Calculated properties

Task: estimate the DFT (r2SCAN) result for Zn₄Er₈Ba₅O₂₁ (I4/m, tetragonal).
Answer: 1D u_rms(Ba) at 0 K 0.036 Å, 1D u_rms(Er) at 0 K 0.029 Å, 1D u_rms(Zn) at 0 K 0.039 Å and 1D u_rms(O) at 0 K 0.057 Å

Task: estimate the r²SCAN+U result for Mn₃CoO₈ (P6₃mc, hexagonal).
Answer: 1D u_rms(Co) at 0 K 0.033 Å, 1D u_rms(Mn) at 0 K 0.034 Å and 1D u_rms(O) at 0 K 0.050 Å

Task: estimate the DFT (r2SCAN) result for Ag2GeO3 (Cmc21).
Answer: 1D u_rms(Ag) at 0 K 0.052 Å, 1D u_rms(Ge) at 0 K 0.039 Å and 1D u_rms(O) at 0 K 0.063 Å

Task: estimate the DFT (r2SCAN) result for Ba2ScAsO6 (Fm-3m).
Answer: 1D u_rms(Ba) at 0 K 0.033 Å, 1D u_rms(Sc) at 0 K 0.041 Å, 1D u_rms(As) at 0 K 0.031 Å and 1D u_rms(O) at 0 K 0.055 Å

Q: What does DFT (r2SCAN) give for AlAsTe (Pca2₁, orthorhombic)?
A: The 1D u_rms(Al) at 0 K is 0.056 Å, the 1D u_rms(As) at 0 K is 0.041 Å and the 1D u_rms(Te) at 0 K is 0.036 Å.

Q: What does DFT (r2SCAN) give for WScN₃ (P2₁/m, monoclinic)?
A: The 1D u_rms(Sc) at 0 K is 0.041 Å, the 1D u_rms(W) at 0 K is 0.027 Å and the 1D u_rms(N) at 0 K is 0.054 Å.

Task: estimate the DFT (r2SCAN) result for xenotime YPO4 (I41/amd).
Answer: 1D u_rms(Y) at 0 K 0.034 Å, 1D u_rms(P) at 0 K 0.038 Å and 1D u_rms(O) at 0 K 0.055 Å

Q: What does DFT (r2SCAN) give for Ga2Al2Sb2O9 (Pbam)?
A: The 1D u_rms(Ga) at 0 K is 0.036 Å, the 1D u_rms(Al) at 0 K is 0.043 Å, the 1D u_rms(Sb) at 0 K is 0.033 Å and the 1D u_rms(O) at 0 K is 0.056 Å.

Task: estimate the r²SCAN+rVV10 result for ZnLiPSe₄ (I4̄, tetragonal).
Answer: 1D u_rms(Li) at 0 K 0.094 Å, 1D u_rms(Zn) at 0 K 0.051 Å, 1D u_rms(P) at 0 K 0.048 Å and 1D u_rms(Se) at 0 K 0.048 Å

Task: estimate the DFT (r2SCAN) result for LaCoC2 (Cc).
Answer: 1D u_rms(La) at 0 K 0.033 Å, 1D u_rms(Co) at 0 K 0.039 Å and 1D u_rms(C) at 0 K 0.055 Å

Q: What does DFT (r2SCAN) give for AlH₃ (Cmcm, orthorhombic)?
A: The 1D u_rms(Al) at 0 K is 0.052 Å and the 1D u_rms(H) at 0 K is 0.138 Å.

Task: estimate the DFT (r2SCAN) result for WNa₆O₆ (R3̄, rhombohedral).
Answer: 1D u_rms(Na) at 0 K 0.061 Å, 1D u_rms(W) at 0 K 0.029 Å and 1D u_rms(O) at 0 K 0.056 Å

Q: What does r²SCAN+rVV10 give for Janus SnSeS (P3m1)?
A: The 1D u_rms(Sn) at 0 K is 0.039 Å, the 1D u_rms(Se) at 0 K is 0.043 Å and the 1D u_rms(S) at 0 K is 0.052 Å.

Task: estimate the DFT (r2SCAN) result for Pd3In7 (Im-3m).
Answer: 1D u_rms(Pd) at 0 K 0.038 Å and 1D u_rms(In) at 0 K 0.042 Å

Q: What does r²SCAN+rVV10 give for YbBr₂ (Pbca, orthorhombic)?
A: The 1D u_rms(Yb) at 0 K is 0.040 Å and the 1D u_rms(Br) at 0 K is 0.049 Å.

Task: estimate the DFT (r2SCAN) result for MgAg₂SiS₄ (I4̄, tetragonal).
Answer: 1D u_rms(Ag) at 0 K 0.056 Å, 1D u_rms(Mg) at 0 K 0.061 Å, 1D u_rms(Si) at 0 K 0.049 Å and 1D u_rms(S) at 0 K 0.054 Å